Task: estimate the r2SCAN with HSE06 band edges result for Si on Ga's site in Ga4TiO8 (C2/m) (site 4i at 0.46 0 0.29, in the growth that favours it most) (remark: further charges may be stable).
Answer: formation energy at the VBM for charge state +1 -3.27 eV and formation energy at the VBM for charge state 0 0.22 eV

Task: estimate the r²SCAN result for Ir1 O6 Sc1 Sr1 (P312) (300 K).
Answer: median mean free path (MFP) of heat-conducting phonons 19 nm, median speed of heat-carrying phonons 2.2 km/s and median τ<sub>ph</sub> (heat carriers) 8.1 ps

Task: estimate the r²SCAN result for Mg4 Ni1 Rh5 (P4/mmm).
Answer: interband contribution to ε<sub>2</sub> at 0.5 eV 69, interband contribution to ε<sub>2</sub> at 0.75 eV 55, interband contribution to ε<sub>2</sub> at 1 eV 28, interband contribution to ε<sub>2</sub> at 1.25 eV 20, interband contribution to ε<sub>2</sub> at 1.5 eV 18 and interband contribution to ε<sub>2</sub> at 2 eV 17

Task: estimate the r²SCAN result for La2Zn2Ge3 (Cmcm).
Answer: principal component of the electric field gradient at the zinc site 2.74 ×10²¹ V/m², η<sub>Q</sub>(Zn) 0.89, magnitude of C<sub>Q</sub>(Zn) 8.07 MHz and highest Zn NQR frequency 2.18 MHz

Q: What does r2SCAN+rVV10 give for Te4 Y3 (C2/m)?
A: The bare conduction-electron plasma energy E<sub>p</sub> is 3.15 eV, the smallest eigenvalue of the unscreened plasma frequency tensor is 2.77 eV, the energy of the lowest plasmon mode is 1.21 eV, the width of the transparent region above the plasmon frequency is 0.84 eV, the solar-weighted absorptance of an optically thick sample is 69 % and the visible light transmittance of a 10 nm film is 63 %.

Task: estimate the HSE06 result for the Mg1 O4 Zn1 Zr1(110) surface (Imma) (a half layer of Zn termination above MgZrO<sub>4</sub>, from the bulk band edges).
Answer: surface electron affinity (EA) 1.77 eV

Q: What does r2SCAN+rVV10 give for Ba<sub>3</sub>SnO(100) on a Ta<sub>2</sub>GaC(0001) substrate, lattice match 2?
A: The ideal work of separation (W<sub>sep</sub>) is 2.02 J m-2, the shortest interatomic distance across the interface is 2.78 Å and the work function of Ba<sub>3</sub>SnO minus that of Ta<sub>2</sub>GaC is -2.07 eV.

Task: estimate the r²SCAN result for Y2CoIn (P4/mmm).
Answer: D(E<sub>F</sub>) 0.45 per eV per atom